First-principles data

| crystal | symmetry | method | unit cell volume (24 atoms) [Å³] |
|---|---|---|---|
| CuHg2PCl2 | I41/amd | hybrid DFT (HSE06) | 703.7 |